First-principles data

With r2SCAN+rVV10, we obtain for LaTe(100) [Fm-3m] on top of NaF(100) [Fm-3m] a shortest nearest-neighbour distance across the interface of 2.67 angstrom and an interface dipole Δ of 1.98 eV.